crystal; symmetry; functional; result
HfNbSb; No. 59; DFT (r2SCAN); "EFG tensor eigenvalue Vzz for Hf -18.1 ×10²¹ V/m²; quadrupole asymmetry parameter for hafnium 0.33; absolute value of the nuclear quadrupole coupling constant of hafnium 1475 MHz; highest pure quadrupole resonance frequency of hafnium 313 MHz; EFG tensor eigenvalue Vzz for Nb 4.44 ×10²¹ V/m²; quadrupole asymmetry parameter for niobium 0.61"
TiVC; No. 62; DFT (r2SCAN); "EFG tensor eigenvalue Vzz for Ti -0.89 ×10²¹ V/m²; quadrupole asymmetry parameter for titanium 0.70; absolute value of the nuclear quadrupole coupling constant of titanium 5.30 MHz; highest pure quadrupole resonance frequency of titanium 1.08 MHz; EFG tensor eigenvalue Vzz for V -1.30 ×10²¹ V/m²; quadrupole asymmetry parameter for vanadium 0.77"